First-principles data

Y3Au4Al4 (space group Immm)
functional: r2SCAN meta-GGA
volume: 20.5 Å³ per atom

Mg3WPd12 (space group P4/mmm), 12 GPa
functional: MACE-MPA-0 (machine-learned potential)
volume: 14.5 Å³ per atom